KRb3Ta4O12 (Cm)
functional: SevenNet-l3i5 (machine-learned potential)
cell volume: 682.2 Å³
number of formula units Z: 2

ScHfRhZn (P4mm)
functional: PET-OMat-S (machine-learned potential)
unit-cell volume: 71.66 Å³
number of formula units Z: 1